Compound, Symmetry, System, lab value, Functional, Remark, Result
HgAg₂LaSi, I4mm, -, -, PBEsol, -, lowest q = 0 optical phonon frequency ν_opt (minus sign if imaginary) 44.95 1/cm
MnFe3Rh4, P4/mmm, -, -, r2SCAN + SOC, -, anisotropy constant K 0.13 MJ/m³; magnetic anisotropy energy (MAE) 0.022 meV per magnetic atom; magnetic hardness parameter κ 0.20; upper limit of the energy product 234 kJ/m³; spin magnetisation 1.96 T
Eu₃S₄, I-43d, -, -, r²SCAN, -, "CIE L* 44; CIELAB red-green coordinate a* 0.00; CIELAB b* (+ yellow, − blue) -14; chroma C* 14"
Ba₄LiSb₃O₁₂, Im-3m, -, -, r²SCAN, -, isochoric specific heat capacity (298 K) 0.366 J/g·K
Nd₂Te₃, Pnma, -, Nd2Te3 (phase not stated): formation enthalpy -190 kcal/mol (298 K), r2SCANh, -, ΔH_f -1.82 eV atom⁻¹
ordered Cd₀.₂Hg₀.₆Zn₀.₂S, R3m, -, -, PET-OMat-S (machine-learned potential), -, mean atomic volume 25.4 Å³ per atom
NiCr5S8, P2/m, -, -, HSE06, -, computed bandgap E_g for a single spin orientation 2.24 eV
WLu₂O₆, P2/c, -, -, r²SCAN, -, "RMS atomic displacement (Lu, a axis, 298 K) 0.065 angstrom; square root of the b-axis mean-square displacement of Lu at 298 K 0.062 angstrom; square root of the c-axis mean-square displacement (MSD) of Lu at 298 K 0.062 angstrom; RMS atomic displacement (W, a axis, 298 K) 0.055 angstrom; square root of the b-axis mean-square displacement of W at 298 K 0.050 angstrom; square root of the c-axis mean-square displacement (MSD) of W at 298 K 0.052 angstrom"
NpPa₂O₇, R-3m, 237Np Mössbauer resonance, -, r²SCAN, -, Np isomer shift relative to NpAl₂ -4 mm/s
Mg₂BaLi₂Ge₂, R-3m, -, -, HSE06 + SOC, -, intrinsic σ/τ along the a axis at 300 K 4.4 ×10¹⁸ per Ω m s; intrinsic σ/τ along the a axis at 600 K 8.4 ×10¹⁸ per Ω m s; intrinsic σ/τ along the a axis at 900 K 13 ×10¹⁸ per Ω m s; σ_cc/τ at zero doping and T = 300 K 4.7 ×10¹⁸ per Ω m s; σ_cc/τ at zero doping and T = 600 K 8.6 ×10¹⁸ per Ω m s; σ_cc/τ at zero doping and T = 900 K 13 ×10¹⁸ per Ω m s
Si₅C, P3m1, in the unit cell of Ge₅C, -, r²SCAN, -, average nearest-neighbor distance ⟨d_NN⟩ 2.211 angstrom; average distance from the Si site to the atoms in its nearest-neighbour shell 2.344 angstrom
C₅H₅BrClN, Pca2₁, -, -, r2SCAN+D3(BJ), -, lowest q = 0 optical phonon frequency ν_opt (minus sign if imaginary) 17.42 1/cm
InZnNaF₄, P2₁/m, -, -, r²SCAN, -, ΔH_f -2.48 eV atom⁻¹
C2/m Ni₃Sn₄(001) contact to Fm-3m BaO(100), -, -, -, r2SCAN+rVV10 with HSE06 band edges, this method failed a lab check: a barrier's change between two metals on one substrate, n-type Schottky barrier height 0.79 eV; p-type Schottky barrier height 2.44 eV
MnNa₂P₅O₁₅, P2₁/m, -, -, r2SCAN+U, -, "Pugh ratio (K/G) 1.49; speed of longitudinal sound waves 5.06 km/s; S-wave velocity V_S 3.01 km/s; average speed of sound 3.34 km/s; Θ_D 422 K; κ_ph,min 1.1 W m-1 K-1"
Pd₂CaO₄, I4₁/a, -, -, r²SCAN, -, magnetic moment at the Pd site 0.30 μB; magnetic moment at the O site 0.16 μB
PbScIO₆, P312, "(11-20) facet, d_slab = 8.1 Å", -, HSE06, -, computed smallest direct gap 3.365 eV
"glassy Hf–Al–O–N (31.7 at.% Hf, 7.9 at.% Al, 30.2 at.% O and 30.2 at.% N)", -, -, -, r²SCAN, a learned potential made the glass, static k value 21.6
ordered Pd₂Ag₂Al₀.₅Ga₀.₅, Cmmm, -, -, r²SCAN, -, ΔH_f -0.43 eV atom⁻¹
BiMnO₄, Cmmm, "(010) facet, d_slab = 6.7 Å", -, r2SCAN+rVV10, doubtful: it includes the strain energy of another functional's geometry, surface energy per unit area 1.01 J m⁻²
InAcLaN₃, P2₁/m, -, -, r²SCAN, -, m_h* along a 0.44 m_e; hole effective mass along [010] 5.3 m_e; hole effective mass perpendicular to the ab plane 11 m_e
AsTe₃, Pmmm, in the unit cell of SbTe₃, -, N12, -, lowest q = 0 optical phonon frequency ν_opt (minus sign if imaginary) -92.95 1/cm
TiIrCu, Cmcm, on the lattice of ZrIrCu, -, HSE06, without LO-TO splitting, maximum zone-center phonon frequency (no LO-TO splitting) 227 1/cm
Th₂C₂Te, C2/c, -, -, HSE06, -, computed band gap 0.00 eV
NiMgY₂, P4/mmm, -, -, r²SCAN, -, electric field gradient V_zz at Ni 0.50 ×10²¹ V/m²; electric field gradient asymmetry η at the nickel nucleus 0.00; magnitude of C_Q(Ni) 1.95 MHz; highest nuclear quadrupole resonance frequency of nickel 0.973 MHz
Ni4TeS3, Pm, -0.75% uniaxial strain along [100], -, r2SCAN+rVV10, -, electronic DOS in a window of about ±0.2 eV centered on the Fermi energy 0.691 states/eV per atom; strain-induced change in total energy 0.237 meV per atom; axial stress under uniaxial loading (tensile positive) -0.638 GPa
matlockite-type BaClF, P4/nmm, -, -, r²SCAN, -, valence-band separation E_v1 − E_v2 0.00 eV
Cd4HgS5, I-4m2, -, -, PBEsol, -, lowest q = 0 optical phonon frequency ν_opt (minus sign if imaginary) 28.57 1/cm
MgC₂, P4₂/mnm, -, -, HSE06, -, mean atomic volume 12.7 Å³ per atom
Mo0.5W0.5Te2 on BiTeI, -, -, -, r2SCAN+rVV10, "unreliable, as it has next to no gap", E_b 13.33 meV Å⁻²; interlayer separation 3.784 angstrom
Pd₁₅FeHf₄, P4/mmm, -, -, r²SCAN, -, shortest Hf–Pd distance 2.75 angstrom; shortest Fe–Pd distance 2.76 angstrom; shortest Pd–Pd distance 2.76 angstrom
CaCu3O4, Cmmm, -, -, HSE06, -, ε_∞ 4.64; refractive index 2.15; birefringence δ 0.522; sub-gap reflectivity R 0.134; electronic polarizability 12.6 Å³ per formula unit